formula	space group	method	result
Mg₂Pt₄Ga₃	Cmce, no. 64	r2SCAN meta-GGA	conventional cell volume (36 atoms) 595.1 Å³
Mg₄MnTaN₆	C2, no. 5	r2SCAN meta-GGA	conventional cell volume (Z = 2) 238.6 Å³